Q: What does r2SCAN+U give for alpha-CrLi₃F₆?
A: The largest spin moment within a sphere is 2.40 μB, the mean spin splitting in the top 1 eV of filled states is 0.003 eV, the mean spin splitting in the bottom 1 eV of empty states is 0.003 eV and the best other order less best altermagnet is 0.0 meV per magnetic atom.

Q: What does r2SCAN+U+rVV10 give for monoclinic C₂H₇Cl₂MnNO₂ (C2/c)?
A: The largest spin moment within a sphere is 4.21 μB and the best other order less best altermagnet is 0.0 meV per magnetic atom.

Q: What does DFT (r2SCAN) give for monoclinic MnZn₄OS₄ (Cm)?
A: The largest spin moment within a sphere is 4.09 μB.

Task: estimate the DFT (r2SCAN) result for rhombohedral Fe₅VSi₂ (R3̄m).
Answer: largest spin moment within a sphere 2.86 μB

Task: estimate the r2SCAN+rVV10 result for monoclinic UGaBr₆ (C2/m).
Answer: largest spin moment within a sphere 1.29 μB

Q: What does DFT (r2SCAN) give for monoclinic VTiS₃ (P2₁/m)?
A: The largest spin moment within a sphere is 1.60 μB.

Task: estimate the r2SCAN+U result for monoclinic TaScMn₂O₆ (P2₁/c).
Answer: largest spin moment within a sphere 4.19 μB, mean spin splitting in the top 1 eV of filled states 0.032 eV, mean spin splitting in the bottom 1 eV of empty states 0.038 eV and best other order less best altermagnet 0.3 meV per magnetic atom

Task: estimate the DFT (r2SCAN) result for tetragonal GaCo₅Mg₂Si₂ (P4/mbm).
Answer: largest spin moment within a sphere 0.82 μB, mean spin splitting in the top 1 eV of filled states 0.017 eV, mean spin splitting in the bottom 1 eV of empty states 0.043 eV, largest spin polarisation of a current 5 % and best other order less best altermagnet 1.6 meV per magnetic atom